DFT results

When CaZr4Se8 in R-3m is calculated with r2SCAN+rVV10, the bulk modulus is 43 GPa.
We ran DFT-r2SCAN on orthorhombic PtIrFeTa in Pmmm, orthorhombic and found that its bulk modulus is 262 GPa.
We ran DFT-r2SCAN on tetragonal lead squarate in I41/amd, tetragonal and found that its bulk modulus is 57 GPa.
We ran DFT-r2SCAN on tetragonal Ba12TiO20 in I4/mmm, tetragonal and found that its bulk modulus is 80 GPa.
We ran DFT-r2SCAN on tetragonal Ir3RuLa2As4 in P-4m2, tetragonal and found that its bulk modulus is 162 GPa.
When monoclinic ordered In0.5Al0.5Se in Cm, monoclinic is calculated with DFT-PBEsol, the bulk modulus is 24 GPa.
We ran DFT-r2SCAN on tetragonal PbIn2Y in P4/mmm, tetragonal and found that its bulk modulus is 58 GPa.
When rhombohedral PbBaBr in R-3m, rhombohedral is calculated with SevenNet-0+D3(BJ) (machine-learned potential), the bulk modulus is 27 GPa.
We ran DFT-r2SCAN on rhombohedral GaRh4Mg3 in R-3m, rhombohedral and found that its bulk modulus is 148 GPa.
We ran DFT-r2SCAN on Th3In in Pm-3m and found that its bulk modulus is 66 GPa.
We ran r2SCAN+rVV10 on monoclinic C18H12CoN2S2 in P21/c, monoclinic and found that its bulk modulus is 17 GPa.
When trigonal Mg3Te2I2 in P-3m1, trigonal is calculated with r2SCAN+rVV10, the bulk modulus is 27 GPa.